Simulation summary

According to DFT-r2SCAN, rhombohedral MgAgCl3 (space group R-3) has a volume of the unit cell (hexagonal axes, Z = 6) of 669.7 Å³. According to DFT-PBE, Mg3B2S6 (space group Pnnm) has a volume of the conventional unit cell (Z = 2) of 408.5 Å³ and a volume per atom of 18.57 Å³. According to AM05, tetragonal KNaMg2Bi2 (space group P4mm) has a volume of the conventional unit cell of 190.0 Å³ and a number of formula units Z of 1. At the DFT-r2SCAN level, tetragonal Mn2CoGe2 (space group I4/mmm) shows a conventional cell volume of 135.7 Å³ and a number of atoms in the cell of 10. At the DFT-r2SCAN level, monoclinic YScHf2As4 (space group P2/m) shows a unit cell volume (8 atoms) of 167.8 Å³. According to r²SCAN+D4, orthorhombic AuSH (space group Aem2) has a unit-cell volume (Z = 4) of 217.8 Å³. At the DFT (LDA) level, delafossite YCuO2 (space group R-3m) shows a volume of the unit cell (hexagonal axes, Z = 3) of 176.2 Å³. According to r²SCAN+SOC, tetragonal W2Nb2Si7Ge (space group I4mm) has a unit-cell volume (24 atoms) of 340.1 Å³. According to DFT-r2SCAN, TaCo2 (space group Cmmm) has a volume of the conventional unit cell (Z = 4) of 149.2 Å³. At the DFT-r2SCAN level, monoclinic Sc2BiS (space group C2/m) shows a unit cell volume of 175.6 Å³ and a number of atoms in the cell of 8. According to r²SCAN+rVV10, tetragonal SrScSb (space group I4/mmm) has a cell volume of 360.4 Å³, a number of atoms in the cell of 12 and a volume per atom of 30.03 Å³. At the optB86b-vdW level, laitakarite (Bi4Se3) (space group R-3m) shows a cell volume (hexagonal axes, Z = 3) of 640.3 Å³ and a volume per atom of 30.49 Å³. According to Stillinger-Weber (force field), monoclinic ZnCdHg3S2Te3 (space group Pm) has a volume of the unit cell (20 atoms) of 573.1 Å³. According to SevenNet-l3i5 (machine-learned potential), trigonal MnCdZnO3 (space group P-3m1) (remark: not the ground state) has a cell volume V (12 atoms) of 140.6 Å³ and a volume per atom of 11.72 Å³. At the MACE-MPA-0 (machine-learned potential) level, tetragonal Ti3Nb3W2Al4 (space group I4/mmm) shows a cell volume (Z = 2) of 397.7 Å³. At the r²SCANh level, rhombohedral SrNiF6 (space group R-3m) shows a volume of the unit cell (hexagonal axes, Z = 3) of 287.6 Å³ and a volume per atom of 11.98 Å³. At the DFT-r2SCAN level, monoclinic CrOSe (space group C2/m) shows a cell volume V of 186.6 Å³ and a number of atoms in the cell of 12. At the PET-MAD-S 1.6+D3(BJ) (machine-learned potential) level, InGaS2 (space group P63mc) shows a unit cell volume of 190.4 Å³ and a number of atoms in the cell of 8. At the r²SCAN0 level, lakargiite (calcium zirconate) shows a volume of the conventional unit cell of 254.6 Å³, a number of formula units Z of 4 and a volume per atom of 12.73 Å³. At the DFT-PBEsol level, tetragonal Cu2InBS4 (space group I-4) shows a unit cell volume of 273.3 Å³ and a number of atoms in the cell of 16. At the DFT (LDA) level, trigonal MnBiSbO6 (space group P312) (remark: doubtful) shows a cell volume (Z = 1) of 103.8 Å³ and a volume per atom of 11.53 Å³. At the DFT-PBEsol level, orthorhombic Ru6Ag6CuNi3 (space group Fmm2) shows a cell volume V of 890.4 Å³, a number of atoms in the cell of 64 and a volume per atom of 13.91 Å³. At the DFT-r2SCAN level, monoclinic HfZrCu (space group C2/m) shows a unit cell volume of 226.9 Å³, a number of atoms in the cell of 12 and a volume per atom of 18.91 Å³. According to DFT-PBE, B2 CuZn has a cell volume V (Z = 1) of 26.10 Å³. According to DFT-r2SCAN, hexagonal HfV3B8 (space group P6/mmm) has a volume of the conventional unit cell (12 atoms) of 99.31 Å³. At the r²SCAN+rVV10 level, tetragonal LaNiGe (space group P4/nmm) shows a volume of the unit cell of 123.6 Å³ and a number of formula units Z of 2. At the r²SCAN+D3(BJ) level, hexagonal WMoS4 (space group P-6m2) shows a unit cell volume of 107.5 Å³, a number of formula units Z of 1 and a volume per atom of 17.91 Å³. According to DFT-r2SCAN, tetragonal Sc5Mg2Rh2Pt (space group P4/mbm) has a unit cell volume (20 atoms) of 407.6 Å³ and a volume per atom of 20.38 Å³. According to optB88-vdW, cubic cuprous oxide (space group Pn-3m) has a cell volume V (Z = 2) of 79.62 Å³. According to DFT-r2SCAN, tetragonal HfTa2Si2 (space group P4/mbm) has a cell volume of 162.2 Å³, a number of atoms in the cell of 10 and a volume per atom of 16.22 Å³. According to DFT-PBE, monoclinic Cd4STe3 (space group Pm) has a unit-cell volume of 263.7 Å³ and a number of formula units Z of 1. According to DFT-PBEsol, monoclinic Mg2GeSiO6 (space group Cc) has a conventional cell volume (40 atoms) of 421.8 Å³.